Compound; Space group; System; Theory; Remark; Net moment [μB/atom]
CoNiAgIr; Pmm2; -; DFT (r2SCAN); -; 0.92
TaNbRuCo3; R3m; -; DFT-PBEsol; doubtful; 0.04
RbFeF6; R-3m; on the lattice of RbRuF6; MS-B86bl; -; 0.38
CoGaSn2Sb3; Pmmm; -; r2SCAN+rVV10; -; 0.00